La3BiSn4O14 (space group R-3m)
functional: DFT-HSE06
calculated least direct gap: 4.70 eV
calculated band gap with spin-orbit coupling: 4.49 eV
calculated least direct gap with spin-orbit coupling: 4.51 eV